Simulation summary

[DD-RSH-CAM with spin-orbit coupling] Lu2MoO4(SeO3)2 [P-1]: computed DD-RSH-CAM minimum direct gap minus fundamental gap = 0.11 eV
[DD-RSH-CAM with spin-orbit coupling] BaSnS2 [Cc]: computed DD-RSH-CAM minimum direct gap minus fundamental gap = 0.09 eV
[DD-RSH-CAM with spin-orbit coupling] Cs2NaBAs2 [Immm]: computed DD-RSH-CAM minimum direct gap minus fundamental gap = 0.34 eV
[DD-RSH-CAM with spin-orbit coupling] RbNa3TiS4 [R3m]: computed DD-RSH-CAM minimum direct gap minus fundamental gap = 0.15 eV
[DD-RSH-CAM with spin-orbit coupling] Ba3PCl3 [Pm-3m]: computed DD-RSH-CAM minimum direct gap minus fundamental gap = 0.00 eV
[DD-RSH-CAM with spin-orbit coupling] KSeH [P2_1/m]: computed DD-RSH-CAM minimum direct gap minus fundamental gap = 0.00 eV
[DD-RSH-CAM with spin-orbit coupling] GaTeI [P3m1]: computed DD-RSH-CAM minimum direct gap minus fundamental gap = 0.00 eV
[DD-RSH-CAM with spin-orbit coupling] Mg2TaN3 [C2/m]: computed DD-RSH-CAM minimum direct gap minus fundamental gap = 0.43 eV
[DD-RSH-CAM with spin-orbit coupling] LiAgI2 [P4/nmm]: computed DD-RSH-CAM minimum direct gap minus fundamental gap = 0.66 eV
[DD-RSH-CAM with spin-orbit coupling] Ba2LuNbO6 [Fm-3m]: computed DD-RSH-CAM minimum direct gap minus fundamental gap = 0.00 eV